Compound  Symmetry  Case  lab value  Theory  Remark  Result
LaAg3Zn  Cm, #8  -  -  BEEF-vdW  -  mean density of states in a window of roughly ±0.2 eV centred on EF 0.539 states/eV per atom
HfTiMnIr  P4mm, #99  -  -  HSE  -  mean density of states in a window of roughly ±0.2 eV centred on EF 0.107 states/eV per atom; VRH shear modulus G 126.5 GPa; modulus of elasticity (Hill average) 317.2 GPa; elastic stiffness c11 418.0 GPa; elastic stiffness c12 107.3 GPa; elastic stiffness c13 114.0 GPa
B2 TiRh  Pm-3m, #221  -  -  r²SCAN  -  mean density of states in a window of roughly ±0.2 eV centred on EF 1.362 states/eV per atom; average vF 3.604 10⁵ m/s
Mo2Ga2C  P6_3/mmc, #194  [0001] axis strained uniaxially by -1.6%  -  GGA-PBEsol  -  mean density of states in a window of roughly ±0.2 eV centred on EF 0.408 states/eV per atom; strain energy per atom 3.336 meV atom⁻¹; uniaxial stress (+ tensile, − compressive) -4.920 GPa
Ga2B2N3As  P3m1, #156  -  -  HSE  -  mean density of states in a window of roughly ±0.2 eV centred on EF 0.182 states/eV per atom
CdSnCu2O4  Pmm2, #25  -  -  GGA-PBEsol  -  mean density of states in a window of roughly ±0.2 eV centred on EF 0.345 states/eV per atom; spin polarization around the Fermi energy -1.36 %; largest atomic spin magnetic moment 0.424 Bohr magnetons
fluorite-type CoSi2  Fm-3m, #225  -  -  optB88-vdW  -  mean density of states in a window of roughly ±0.2 eV centred on EF 0.356 states/eV per atom; average vF 7.331 10⁵ m/s
GdCr2Ge2  I4/mmm, #139  using the NpCr2Ge2 cell parameters  -  rMS-RPBEl  -  mean density of states in a window of roughly ±0.2 eV centred on EF 0.421 states/eV per atom; spin polarization around the Fermi energy -13.84 %; largest atomic spin magnetic moment 6.884 Bohr magnetons
Zr5Cd  P4/mmm, #123  -  -  GGA-PBEsol  -  mean density of states in a window of roughly ±0.2 eV centred on EF 1.074 states/eV per atom; VRH shear modulus G 35.48 GPa; modulus of elasticity (Hill average) 94.77 GPa; elastic stiffness c11 149.0 GPa; elastic stiffness c12 53.47 GPa; elastic stiffness c13 82.11 GPa
ReFeB2  Amm2  -  -  WC  -  mean density of states in a window of roughly ±0.2 eV centred on EF 0.627 states/eV per atom; average vF 3.280 10⁵ m/s; spin polarization around the Fermi energy -38.77 %; largest atomic spin magnetic moment 1.463 Bohr magnetons
Ca4Ag3Ge  R-3m, #166  3 GPa  -  r²SCAN  -  mean density of states in a window of roughly ±0.2 eV centred on EF 0.405 states/eV per atom
PtLi7  Fm-3m, #225  -  -  GGA-PBEsol  doubtful: the k-mesh, or the interpolation on it, may be too coarse  mean density of states in a window of roughly ±0.2 eV centred on EF 0.347 states/eV per atom
Gd3Se2F4  I4/mmm  on the lattice of Gd3S2F4  -  r²SCAN  doubtful: the run may have ended in a false, metastable or unconverged electronic or spin state  mean density of states in a window of roughly ±0.2 eV centred on EF 1.085 states/eV per atom; spin polarization around the Fermi energy -88.70 %; largest atomic spin magnetic moment 6.899 Bohr magnetons
VTi2SiC4  P3m1, #156  -  -  HSE  -  mean density of states in a window of roughly ±0.2 eV centred on EF 0.235 states/eV per atom
Pt5In  P-62m, #189  -  -  r2SCAN-L  -  mean density of states in a window of roughly ±0.2 eV centred on EF 1.090 states/eV per atom
L12 CrPt3  Pm-3m, #221  -  ordered moment = 2.22 μB (for Cr, 300 K, ordered alloy)  GGA-PBEsol  -  mean density of states in a window of roughly ±0.2 eV centred on EF 1.178 states/eV per atom; average vF 3.251 10⁵ m/s; spin polarization around the Fermi energy 56.55 %; largest atomic spin magnetic moment 2.693 Bohr magnetons